Computed values

1. TON-SiGeO4 (12 –CF2– linkers): PBE-D3 static dielectric constant ε_s 4.40, binding energy of H2O 20.8 kJ/mol, ρ_calc 2.74 g/cc